Calculated properties

Pd₃B in No. 182; r2SCAN meta-GGA; Pd 4d projected DOS at the Fermi level (states/eV per Pd atom): 0.25; B 2p projected DOS at the Fermi level (states/eV per B atom): 0.22